* C₁₀H₂₄N₂NiO₆ (C2, monoclinic): r2SCAN+rVV10 (remark: without LO-TO splitting) highest zone-center phonon 3484 cm⁻¹
* SrCaHf₂N₄ (P4mm, tetragonal): vdW-DF2 (remark: without LO-TO splitting) highest zone-center phonon 715 cm⁻¹
* V₂O₂F₃ (P1̄, triclinic): r2SCAN+U (remark: without LO-TO splitting) highest zone-center phonon 719 cm⁻¹
* WRu₂Ir (Ama2, orthorhombic): MACE-MPA-0 (machine-learned potential) (remark: without LO-TO splitting) highest zone-center phonon 211 cm⁻¹
* K2BaSnI6 (R3), +1.6% uniaxial strain along [11-20]: MACE-MPA-0 (machine-learned potential) (remark: without LO-TO splitting) highest zone-center phonon 99 cm⁻¹
* NbS₂H (R3m, rhombohedral): rVV10 (remark: without LO-TO splitting) highest zone-center phonon 1355 cm⁻¹
* TiPt₂Se₅Te (Cm, monoclinic), on the lattice of ZrPt2Se5Te: rVV10 (remark: without LO-TO splitting) highest zone-center phonon 276 cm⁻¹
* LaThN2I (P21/m), at 2 GPa: r2SCAN (remark: without LO-TO splitting) highest zone-center phonon 608 cm⁻¹
* MgNb₂O₄ (Pbcm, orthorhombic): r2SCAN (remark: has imaginary modes; without LO-TO splitting) highest zone-center phonon 728 cm⁻¹
* CoPdNi₄ (Cmmm, orthorhombic), +2.25% biaxial strain in the (001) plane: EAM (force field) (remark: without LO-TO splitting) highest zone-center phonon 288 cm⁻¹
* ZrZnAg (P4/nmm, tetragonal): HSE06 (remark: without LO-TO splitting) highest zone-center phonon 201 cm⁻¹
* Cu8Ge (I4/mmm): PBEsol (remark: without LO-TO splitting) highest zone-center phonon 224 cm⁻¹
* Ba₄SbTe₂F (I4/mmm, tetragonal): PET-MAD-S 1.6+D3(BJ) (machine-learned potential) (remark: without LO-TO splitting) highest zone-center phonon 130 cm⁻¹
* PtAu₄ (I4/m, tetragonal), +1.5% biaxial strain in the (100) plane, other dimensions held: PBEsol (remark: without LO-TO splitting) highest zone-center phonon 134 cm⁻¹
* AsVO₄ (I4₁/amd, tetragonal): PBEsol (remark: without LO-TO splitting) highest zone-center phonon 863 cm⁻¹
* L12 TiNi₃: PBEsol (remark: without LO-TO splitting) highest zone-center phonon 279 cm⁻¹